Computed values

Calculations on FeTiO3 (P-1) with HSE06 fit to orders, Monte Carlo (remark: classical, and 57 K with the quantum factor) yield a T_N from exchange constants fitted to HSE06 energies of spin configurations of 38 K. When FeTiO3 (ilmenite, R-3) is measured, the Néel temperature is 57 K.